Computed values

HSE06 gives orthorhombic CsKCaBrI₃ (space group Imm2) a calculated smallest direct gap of 4.823 eV.